First-principles data

Compound, Symmetry, Method, VBM spin splitting (r2SCAN) [meV], Linear-in-k spin-splitting parameter of the valence band edge from r²SCAN [eV Å], Rashba-like share of the spin pattern at the top of the valence band (r2SCAN meta-GGA) [%], r2SCAN share of the spin texture along one axis near the VBM [%], r2SCAN overall share of valence-band-edge spins along a single axis [%]
orthorhombic AsBiCdCs₂Sr, No. 26, r2SCAN with spin-orbit coupling, 121, 2.60, 51, 100, 100